DFT results

Crystal  Symmetry  Theory  Result
KAlH3  R-3m  r2SCAN  volume of the unit cell (hexagonal axes) 604.8 Å³; number of atoms in the cell 30
BaScAgSe3  #63  r2SCAN  cell volume 614.2 Å³; number of formula units Z 4
In4AlGaAs4Sb2  P3m1  PET-OMAD-S (machine-learned potential)  cell volume V (12 atoms) 341.0 Å³
Ra2CeOsO6  #225  r2SCAN  conventional cell volume 623.2 Å³; number of formula units Z 4
Ir2TiGa  #225  PBEsol  cell volume 228.2 Å³; number of formula units Z 4; volume per atom 14.26 Å³
Na3TaSe4  #121  GAM  cell volume V (Z = 2) 540.2 Å³
CuAl2AsSe2  I-4m2  r2SCAN  cell volume 264.4 Å³; number of formula units Z 2
K3Cr(AsO4)2  #164  r2SCAN+U  unit cell volume (Z = 1) 199.5 Å³